With r2SCAN+rVV10 with HSE06 band edges, we obtain for Pnnm InS(101) on Fm-3m CsF(110) a VBO (film − the substrate) of 3.62 eV and a CBO (film − the substrate) of -1.83 eV.
With r2SCAN+rVV10 with HSE06 band edges, we obtain for zirconia(001) [P4₂/nmc] covered by silver hexafluorotantalate (001) [P4₂/mcm] a VBO (film − the substrate) of 0.130 eV and a CBO (film − the substrate) of -0.363 eV.
Calculations on F-43m GaN(111)A on P63/mmc MoS2(0001) with r2SCAN+rVV10 with HSE06 band edges yield a VBO (film − the substrate) of -1.91 eV and a CBO (film − the substrate) of -0.353 eV.
Calculations on BaCu₂O₂(100) [I4₁/amd] covered by tungsten diselenide (0001) [P6₃/mmc] with r2SCAN+rVV10 with HSE06 band edges yield a VBO (film − the substrate) of -0.385 eV and a CBO (film − the substrate) of -1.55 eV.
With r2SCAN+rVV10 with HSE06 band edges, we obtain for molybdenum trioxide (100) [Pnma] covered by rubidium bromide (100) [Fm3̄m] a VBO (film − the substrate) of 2.61 eV and a CBO (film − the substrate) of 4.76 eV.
With r2SCAN+rVV10 with HSE06 band edges, we obtain for selenium dioxide (100) [P4₂/mbc] covered by distrontium germanide (001) [Pnma] a VBO (film − the substrate) of 3.64 eV and a CBO (film − the substrate) of -0.59 eV.
With r2SCAN+rVV10 with HSE06 band edges, we obtain for Pmc21 AlGaN2(110) [wurtzite (10-10)] on C2/m GaTe(20-1) a VBO (film − the substrate) of -1.29 eV and a CBO (film − the substrate) of 1.45 eV.
With r2SCAN+rVV10 with HSE06 band edges, we obtain for cuprous oxide (110) [Pn3̄m] covered by lithium zinc nitride (110) [F4̄3m] a VBO (film − the substrate) of 0.134 eV and a CBO (film − the substrate) of 0.0811 eV.
Calculations on zinc oxide (0001)A [P6₃mc] covered by Ho₂O₂Se(0001) [P3̄m1] with r2SCAN+rVV10 with HSE06 band edges (remark: 4f levels left out) yield a VBO (film − the substrate) of 1.47 eV and a CBO (film − the substrate) of 1.91 eV.
With r2SCAN+rVV10 with HSE06 band edges, we obtain for carbon(100) [Fd3̄m] covered by yttrium oxide (110) [Ia3̄] a VBO (film − the substrate) of -2.37 eV and a CBO (film − the substrate) of -1.99 eV.
Calculations on hafnium disulfide (0001) [P3̄m1] covered by lanthanum oxysulfide (0001) [P3̄m1] with r2SCAN+rVV10 with HSE06 band edges yield a VBO (film − the substrate) of 1.02 eV and a CBO (film − the substrate) of 3.26 eV.
With r2SCAN+rVV10 with HSE06 band edges, we obtain for Ba₂ZnO₃(010) [C2/c] covered by LiAlSi(110) [F4̄3m] a VBO (film − the substrate) of 0.95 eV and a CBO (film − the substrate) of -3.05 eV.
With r2SCAN+rVV10 with HSE06 band edges, we obtain for aluminum arsenide (100) [F4̄3m] covered by gold(I) bromide (001) [P4₂/ncm], fit 2 a VBO (film − the substrate) of -1.33 eV and a CBO (film − the substrate) of -0.806 eV.
With r2SCAN+rVV10 with HSE06 band edges, we obtain for gallium nitride (112̄0) [P6₃mc] covered by aluminum arsenide (110) [F4̄3m] a VBO (film − the substrate) of 1.11 eV and a CBO (film − the substrate) of -0.11 eV.
With r2SCAN+rVV10 with HSE06 band edges, we obtain for titanium trisulfide (001) [P2₁/m] covered by germanium telluride (112̄0) [R3m] a VBO (film − the substrate) of 0.79 eV and a CBO (film − the substrate) of 0.41 eV.
With r2SCAN+rVV10 with HSE06 band edges, we obtain for CdZnTe₂(100) [P4̄m2] [zincblende (110)] covered by tetraindium tritelluride (010) [Pnnm] a VBO (film − the substrate) of 0.44 eV and a CBO (film − the substrate) of -0.62 eV.
With r2SCAN+rVV10, we obtain for copper(I) bromide (110) [F4̄3m] covered by zinc tin phosphide (110) [I4̄2d] (remark: not checked against measurements) a VBO (film − the substrate) of -0.46 eV and a CBO (film − the substrate) of -0.04 eV.
Calculations on disilicon dinitride oxide (010) [Cmc2₁] covered by beryllium fluoride (101̄0) [P3₁21] with r2SCAN+rVV10 with HSE06 band edges yield a VBO (film − the substrate) of -4.03 eV and a CBO (film − the substrate) of 0.382 eV.
Calculations on Gd₃NbO₇(111) [Cmcm] covered by beryllium oxide (112̄0) [P6₃mc] with r2SCAN+rVV10 with HSE06 band edges (remark: 4f levels left out) yield a VBO (film − the substrate) of -1.41 eV and a CBO (film − the substrate) of 3.92 eV.
With r2SCAN+rVV10 with HSE06 band edges, we obtain for C2/c LaNbO4(110) on P4/nmm Ba2OTe(001) a VBO (film − the substrate) of -2.23 eV and a CBO (film − the substrate) of 0.617 eV.
With r2SCAN+rVV10 with HSE06 band edges, we obtain for I4122 CdAs2(100) on R-3c Al2O3(0001) a VBO (film − the substrate) of 4.41 eV and a CBO (film − the substrate) of -2.88 eV.
With r2SCAN+rVV10 with HSE06 band edges, we obtain for Ia-3 Ho2O3(110) on Fm-3m CaF2(110) (remark: 4f levels left out) a VBO (film − the substrate) of 3.17 eV and a CBO (film − the substrate) of -0.787 eV.